## GaAuPdTi [F-43m]
DFT (r2SCAN) results
DOS at the Fermi level: 0.52 per eV per atom

## Al₃RhLa [I4mm]
DFT (r2SCAN) results
DOS at the Fermi level: 0.60 per eV per atom

## Cu₃MgSc₄ [Pmmm]
DFT (r2SCAN) results
DOS at the Fermi level: 0.73 per eV per atom

## MnMgO₄ [C222₁]
r2SCAN+U results
DOS at the Fermi level: 0.16 per eV per atom

## Al₃RhY₂LaSi₂ [Amm2]
DFT (r2SCAN) results
DOS at the Fermi level: 0.28 per eV per atom

## PtYGeSi [Cmcm]
DFT (r2SCAN) results
DOS at the Fermi level: 0.26 per eV per atom

## NiCa₂Si₃ [Fmmm]
DFT (r2SCAN) results
DOS at the Fermi level: 0.37 per eV per atom

## KAuTe [P63/mmc]
r2SCAN+rVV10 results
DOS at the Fermi level: 0.019 per eV per atom

## Cs2MnU2Te6 [C2/m]
r2SCAN+rVV10 results
DOS at the Fermi level: 0.18 per eV per atom

## Zr2PdZn2 [C2/m]
DFT (r2SCAN) results
DOS at the Fermi level: 0.76 per eV per atom

## Cu₂MgCa [R-3m]
DFT (r2SCAN) results
DOS at the Fermi level: 0.45 per eV per atom

## Mg2CuN [Cmcm]
DFT (r2SCAN) results
DOS at the Fermi level: 0.19 per eV per atom

## RuZr₅Sb₃ [P6₃/mcm]
DFT (r2SCAN) results
DOS at the Fermi level: 0.94 per eV per atom

## YNb4N6 [Cmcm]
DFT (r2SCAN) results
DOS at the Fermi level: 0.20 per eV per atom

## BaGa4Sn12 [Im-3]
DFT (r2SCAN) results
DOS at the Fermi level: 0.47 per eV per atom

## Zr₄BTe₄ [C2/m]
DFT (r2SCAN) results
DOS at the Fermi level: 0.28 per eV per atom

## IrRuNiNb [Pmmm]
DFT (r2SCAN) results
DOS at the Fermi level: 0.57 per eV per atom

## AlHfSi [Cmcm]
DFT (r2SCAN) results
DOS at the Fermi level: 0.40 per eV per atom

## Zn₆RuNi₅ [Cmmm]
DFT (r2SCAN) results
DOS at the Fermi level: 0.32 per eV per atom

## AuCoTa₂ [P4mm]
DFT (r2SCAN) results
DOS at the Fermi level: 0.38 per eV per atom

## HfMgSc₂ [R3m]
DFT (r2SCAN) results
DOS at the Fermi level: 0.99 per eV per atom

## Sr2PdPt [Fm-3m]
DFT (r2SCAN) results
DOS at the Fermi level: 0.11 per eV per atom

## Rh₃Fe₂ [P-3m1]
DFT (r2SCAN) results
DOS at the Fermi level: 0.79 per eV per atom

## CuNbGeSi [P4/nmm]
DFT (r2SCAN) results
DOS at the Fermi level: 0.22 per eV per atom

## CoCr₃P₄ [Pm]
DFT (r2SCAN) results
DOS at the Fermi level: 0.43 per eV per atom

## Cd₂Hg [I4/mmm]
DFT (r2SCAN) results
DOS at the Fermi level: 0.28 per eV per atom

## NiPd6Zn5 [Cmmm]
DFT (r2SCAN) results
DOS at the Fermi level: 0.32 per eV per atom

## ScMn7Fe5 [Cm]
DFT (r2SCAN) results
DOS at the Fermi level: 0.59 per eV per atom

## Zr₂CS (zirconium carbosulfide) [R3m]
DFT (r2SCAN) results
DOS at the Fermi level: 0.078 per eV per atom

## V5Mo4Fe [P4/mmm]
DFT (r2SCAN) results
DOS at the Fermi level: 0.55 per eV per atom

## Ga₃RhSc₈ [P6₃mc]
DFT (r2SCAN) results
DOS at the Fermi level: 0.14 per eV per atom

## Cu₄PdTi [F-43m]
DFT (r2SCAN) results
DOS at the Fermi level: 0.33 per eV per atom